DFT results

[WC] cubic SnPtGe(110) slab (space group F-43m, cubic), 8.8 Å thick (remark: doubtful: it includes the strain energy of another functional's geometry): surface energy γ = 0.76 J m⁻²